{"compound": "IrNi₆Co₅", "space_group": "#71", "method": "r²SCAN", "magnetisation [T]": 1.30, "spin polarisation at Fermi level [%]": -50}
{"compound": "Fe₂Sc₇Te₂", "space_group": "#44", "method": "r²SCAN", "magnetisation [T]": 0.058, "spin polarisation at Fermi level [%]": -10}
{"compound": "PdSc₆Te₂", "space_group": "#189", "method": "r²SCAN", "magnetisation [T]": 0.023, "spin polarisation at Fermi level [%]": -14}
{"compound": "NaCoAsO4", "space_group": "R-3", "method": "r²SCAN+U", "magnetisation [T]": 0.36}
{"compound": "CoZnRb₃Cs₃O₅", "space_group": "#8", "method": "r²SCAN+U", "magnetisation [T]": 0.11}
{"compound": "Ni3PtCu", "space_group": "C2/m", "method": "r²SCAN", "magnetisation [T]": 0.43, "spin polarisation at Fermi level [%]": -64}
{"compound": "Pu₂TlCl₆", "space_group": "#162", "method": "r²SCAN+rVV10", "magnetisation [T]": 0.43, "spin polarisation at Fermi level [%]": 100}
{"compound": "ScRu6Ga5", "space_group": "Immm", "method": "r²SCAN", "magnetisation [T]": 0.12, "spin polarisation at Fermi level [%]": -34}